PBEsol predicts that Cu2ZnGeS2Te2 (C2) has a unit cell volume (16 atoms) of 352.4 Å³.
PET-MAD-S 1.6 (machine-learned potential) predicts that Be3La2As4 (P-6m2) has a unit cell volume (9 atoms) of 217.5 Å³.
PET-OMat-S+D3(BJ) (machine-learned potential) predicts that Zr3N4 (trizirconium tetranitride) (Fd-3m) has a unit cell volume (Z = 8) of 753.5 Å³.
BEEF-vdW gives quaternary Heusler VFeCoSi a unit cell volume (16 atoms) of 180.9 Å³.
r2SCAN gives rock-salt ZrC (Fm-3m) a unit cell volume of 104.7 Å³, a number of formula units Z of 4 and a volume per atom of 13.09 Å³.
r2SCAN gives CoVWN4 (Pmma) a unit cell volume (Z = 2) of 136.1 Å³.
PBE gives Si (elemental silicon) a unit cell volume (8 atoms) of 163.5 Å³.
PBEsol predicts that Zr2Co2NiIr (C2/m) has a unit cell volume of 168.9 Å³ and a number of formula units Z of 2.
r2SCAN predicts that Ir3Ge2 (Cmcm) has a unit cell volume (Z = 4) of 298.0 Å³.
r2SCAN gives Sr3AsCl3 (Pm-3m) a unit cell volume (Z = 1) of 225.8 Å³.
PBEsol gives alpha-caesium lead triiodide a unit cell volume (Z = 1) of 245.5 Å³.
PBEsol gives BaKBiTe3 (P21/m) a unit cell volume (12 atoms) of 459.3 Å³.
MACE-MPA-0 (machine-learned potential) predicts that gamma-HMnO2 (P21/c) has a unit cell volume (Z = 4) of 143.2 Å³ and a volume per atom of 8.948 Å³.
HSE06+D3 gives BaWN3 (P2_1/c) a unit cell volume (Z = 4) of 317.8 Å³.
PBE gives InBr (Pm-3m) a unit cell volume of 63.81 Å³ and a number of atoms in the cell of 2.
BEEF-vdW gives Ca2SrSn2O7 (I4/mmm) a unit cell volume of 341.4 Å³ and a number of formula units Z of 2.
LDA predicts that HgCd2STe2 (Cm) has a unit cell volume of 355.2 Å³ and a number of atoms in the cell of 12.
r2SCAN+rVV10 gives RaTeF (C2/m) a unit cell volume of 354.4 Å³ and a number of formula units Z of 4.
PET-MAD-S 1.6 (machine-learned potential) gives Li2BaSrH6 (P4/mmm) a unit cell volume of 118.6 Å³, a number of formula units Z of 1 and a volume per atom of 11.86 Å³.
PBE+D3(BJ) predicts that Bi8Te9 (R-3m) has a unit cell volume (hexagonal axes) of 1720 Å³ and a number of formula units Z of 3.
EAM (force field) gives hcp Ru (P63/mmc) a unit cell volume (2 atoms) of 27.16 Å³.
r2SCAN gives CaZn4Se4Te (Imm2) a unit cell volume (Z = 2) of 521.6 Å³.
r2SCAN+SOC gives ScAgSn (P6_3mc) a unit cell volume of 128.9 Å³ and a number of atoms in the cell of 6.
PET-OMat-S (machine-learned potential) gives L12 PdAu3 (Pm-3m) a unit cell volume of 68.82 Å³ and a number of formula units Z of 1.
LDA predicts that hcp La (P63/mmc) has a unit cell volume of 65.59 Å³ and a number of atoms in the cell of 2.
rev-vdW-DF2 gives baryte (barium sulphate) a unit cell volume (Z = 4) of 346.8 Å³.
PET-OMat-S+D3(BJ) (machine-learned potential) predicts that β-tritin tetranitride has a unit cell volume of 235.1 Å³ and a number of formula units Z of 2.
HSE06 gives AgCuBrI (P3m1) a unit cell volume (Z = 1) of 118.2 Å³.
PBEsol gives SrLaPd2As2 (Imm2) a unit cell volume of 533.7 Å³ and a number of formula units Z of 4.
LDA predicts that defect chalcopyrite cadmium selenogallate has a unit cell volume (14 atoms) of 341.0 Å³.
optB86b-vdW predicts that tetragonal silver monoiodide (P4/nmm) has a unit cell volume of 123.5 Å³ and a number of atoms in the cell of 4.
HSE06 gives Ag2ZnSiS2Se2 (C2) a unit cell volume (16 atoms) of 362.4 Å³.